First-principles data

With DFT (PBEsol), we obtain for CaCuNiSi₂ (I4̄m2, tetragonal) a lowest Γ-point phonon frequency excluding acoustic modes (imaginary reported as negative) of 117.2 cm^-1.

With DFT-LDA, we obtain for Al₅As₄Sb (Immm, orthorhombic) a near-Fermi-level density of states (DOS, window half-width ≈ 0.2 eV) of 0.390 states/eV per atom.

Calculations on AlN₃ScY (P3̄m1, trigonal) with PET-OMAD-S (machine-learned potential) yield a lowest Γ-point phonon frequency excluding acoustic modes (imaginary reported as negative) of 79.17 cm^-1, a directionally averaged lattice thermal conductivity κL at 300 K of 8.053 W m⁻¹ K⁻¹, a phonon thermal conductivity κph in the plane normal to c at 300 K of 8.480 W m⁻¹ K⁻¹, a lattice thermal conductivity in the c direction at 300 K of 7.198 W m⁻¹ K⁻¹ and an average κL at 300 K (isotopically pure) of 8.054 W m⁻¹ K⁻¹.

With r2SCAN meta-GGA, we obtain for NiY₂Zn₃ (Pmm2, orthorhombic) a shortest Ni–Zn bond length of 2.46 Å, a shortest Zn–Zn distance of 2.49 Å, a shortest Y–Ni bond length of 2.93 Å and a shortest Y–Zn bond length of 2.96 Å.

Calculations on LaRh₂ (100) (Fd3̄m)/Sr₂TiO₄ (001) (I4/mmm) with r2SCAN+rVV10 (remark: this method failed a lab check: work of separation) yield a work of separation (WoS) of 1.46 J/m^2.

Calculations on CaCrO₈P₂ (C2/m, monoclinic) with r2SCAN+U yield a ΔE_hull of 13 meV/atom and a crystal density of 3.34 g cm⁻³.

Calculations on As₂Bi₄S₃ (P3̄m1, trigonal) with r2SCAN+SOC (remark: The undoped crystal's own electrons and holes change the coefficient by 10 μV/K or more up to 10¹⁹ per cm³ at 300 K, up to 10²⁰ at 600 K and up to 10²⁰ at 900 K, and the second set's often at heavier doping and lower temperature too. Those values hang on the gap, and on giving electrons and holes the same relaxation time. r2SCAN usually makes a gap too narrow. HSE06 gives these bands a gap of 0.10 eV) yield an intrinsic a-axis thermopower at 300 K of 44 uV/K, a c-axis Seebeck coefficient αc (undoped, T = 300 K) of 186 uV/K, a c-axis Seebeck coefficient αc (undoped, T = 600 K) of 420 uV/K and a c-axis Seebeck coefficient αc (undoped, T = 900 K) of 345 uV/K.

Calculations on EuTl₃ (Pm3̄m, cubic) with r2SCAN+U yield a magnon bandwidth W of 3.1 meV.

With r2SCAN+rVV10, we obtain for Hg₂Mg₃Se₅ (I4̄m2, tetragonal) an effective mass of holes in the a–b plane of 0.59 m_e and a m*h,∥c of 21 m_e.

With HSE06+SOC, we obtain for conduction electrons in K₂Se₂ (P6̄2m, hexagonal) a Seebeck coefficient S at T = 900 K and doping concentration 1e+18 cm⁻³ of -682 uV/K, a Seebeck coefficient S at T = 900 K and doping concentration 1e+19 cm⁻³ of -484 uV/K, a Seebeck coefficient S at T = 900 K and doping concentration 1e+20 cm⁻³ of -292 uV/K and a Seebeck coefficient S at T = 900 K and doping concentration 1e+21 cm⁻³ of -123 uV/K.

Calculations on Cs₂MoSe₄ (Pnma, orthorhombic) with r2SCAN+rVV10 yield a molybdenum electric field gradient (Vzz) of 0.80 ×10²¹ V/m², a Mo quadrupolar asymmetry parameter ηQ of 1, a magnitude of CQ(Mo) of 0.427 MHz and a highest-frequency Mo NQR line of 0.113 MHz.

With HSE06 hybrid DFT, we obtain for monoclinic MoO₄Rb₂ a calculated Eg of 5.97 eV.

With r2SCAN meta-GGA, we obtain for NiRh₄V₄ (I4/mmm, tetragonal) a V 3d orbital occupancy per atom of 3.8, a normalized first moment of the occupied V 3d projected density of states about EF of -2.13 eV, a Ni 3d orbital occupancy per atom of 8.8, a normalized first moment of the occupied Ni 3d projected density of states about EF of -2.20 eV, a Rh 4d orbital occupancy per atom of 8.2 and a normalized first moment of the occupied Rh 4d projected density of states about EF of -3.49 eV.

With r2SCAN meta-GGA, we obtain for In2TiO5 (Pnma) a B/G of 2.25, a longitudinal acoustic velocity of 6.84 km s⁻¹, a shear sound velocity of 3.62 km s⁻¹, a mean sound speed of 4.04 km s⁻¹, a characteristic Debye temperature Θ of 527 K and a minimum lattice thermal conductivity of 1.5 W m⁻¹ K⁻¹.

Calculations on AlBO₃ (221̄) (P2₁/c, monoclinic) with r2SCAN meta-GGA yield a surface energy σ of 1.24 J/m^2.

Calculations on Sr2GeSe4 (Ama2) with r2SCAN and r2SCAN+rVV10 yield a total (electronic + ionic) dielectric constant of 11.0.